At the PBE force theorem, Monte Carlo level, Th2Zn17-type Y₂Co₁₇ (transition: Curie) shows a TC from force-theorem Jij of 1224 K. When it is measured, the Curie temperature is 1167 K (Th2Zn17 type).